formula  symmetry  theory  conventional cell volume [Å³]  number of atoms in the cell
tetragonal CaPtAl₃  I4mm, tetragonal  PBEsol  193.7  10